[RPBE] delta-titanium hydride: unit cell volume (Z = 4) = 88.32 Å³
[PBE+D3(BJ)] trigonal tellurium (#152): unit cell volume = 96.16 Å³, number of atoms in the cell = 3, volume per atom = 32.05 Å³
[DFT (r2SCAN)] Bi3SbTe6 (P21/m): unit cell volume = 741.6 Å³, number of atoms in the cell = 20
[DFT (PBE)] chalcopyrite LiInSe2 (I-42d): conventional cell volume = 432.7 Å³, number of atoms in the cell = 16, volume per atom = 27.04 Å³
[DFT (PBE)] S8SnTi2W (#12): unit cell volume = 513.9 Å³, number of atoms in the cell = 24, volume per atom = 21.41 Å³
[MACE-MPA-0 (machine-learned potential)] CNa6Se (#187): unit cell volume = 186.7 Å³, number of atoms in the cell = 8
[r2SCAN+rVV10] Ba2Ca3Mg2 (#65): unit cell volume (Z = 2) = 588.1 Å³
[DFT (PBE)] ClMn2N (#33): unit cell volume = 265.6 Å³, number of formula units Z = 4
[rev-vdW-DF2] mercurous bromide (HgBr) (#139): cell volume V (8 atoms) = 244.6 Å³
[PET-MAD-S 1.6 (machine-learned potential)] GaKSe2 (#140): cell volume = 421.0 Å³, number of formula units Z = 4
[DFT (PBE)] half-Heusler BiMgNi (#216): unit cell volume = 247.1 Å³, number of atoms in the cell = 12
[DFT (PBEsol)] nickel digermanide (NiGe2) (#64): cell volume V = 352.6 Å³, number of formula units Z = 8
[DFT (r2SCAN)] Ag2GaScSe4 (#82): cell volume V (Z = 2) = 420.1 Å³, volume per atom = 26.26 Å³
[DFT (LDA)] Si7Sn (#215): cell volume = 168.8 Å³, number of atoms in the cell = 8, volume per atom = 21.10 Å³
[BEEF-vdW] IrMg6Rh2 (#164): cell volume (9 atoms) = 154.3 Å³
[DFT (PBEsol)] TiIrSi2 (Pmc21): unit cell volume (8 atoms) = 111.7 Å³
[DFT (r2SCAN)] L21 Cu2InLa: unit-cell volume = 321.8 Å³, number of formula units Z = 4
[DFT (PBEsol)] NiSi3TaZr (#38): unit cell volume (12 atoms) = 182.1 Å³
[DFT (r2SCAN)] BaBiO6V (#149): volume of the conventional unit cell = 140.9 Å³, number of atoms in the cell = 9, volume per atom = 15.66 Å³
[HISS] AlB2-type molybdenum diboride: volume of the conventional unit cell = 25.48 Å³, number of atoms in the cell = 3
[optB88-vdW] Ag2HgIn2S5 (#156): unit cell volume = 544.7 Å³, number of formula units Z = 2
[MACE-MPA-0 (machine-learned potential)] Ga2ZnZr (#123): volume of the conventional unit cell = 67.47 Å³, number of formula units Z = 1
[PET-MAD-S 1.6 (machine-learned potential)] technetium trioxide (TcO3) (#221): unit-cell volume = 52.00 Å³, number of atoms in the cell = 4
[PBE+D3] Al4B14Ba6O33 (#2): volume of the unit cell (114 atoms) = 1438 Å³